Simulation summary

Crystal  Symmetry  Functional  Result
Mg30NiAlO32  #123  r2SCAN+U  hole effective mass along the c axis 17 m_e
Rb2Na2BaSb2  #166  r2SCAN+rVV10  mh* (ab plane) 1.0 m_e; hole effective mass along the c axis 1.7 m_e
Li2AcInS4  I-42m  r²SCAN  mh* (ab plane) 0.69 m_e; hole effective mass along the c axis 2.3 m_e
KCoMnCl6  #1  r2SCAN+U+rVV10  hole mass mh at 15 degrees from [110] 2.5 m_e; hole effective mass mh* at 15° from the (001) normal 20 m_e
RbTi4O8  #8  r2SCAN+U  effective mass of holes in the b direction 5.6 m_e; hole effective mass mh* at 2° from the (001) normal 8.4 m_e; hole effective mass at 2 degrees from the crystallographic a direction 41 m_e
Ca4NiCo3Si8O24  #1  r2SCAN+U  hole effective mass along [100] 6.4 m_e
Ba2Mn(HPO4)2(H2PO4)2  #14  r2SCAN+U  hole effective mass along [100] 11 m_e
Cs5GeAs3  #62  r2SCAN+rVV10  effective mass of holes in the b direction 1.7 m_e; hole effective mass along [100] 6.8 m_e; hole effective mass along the c axis 7.1 m_e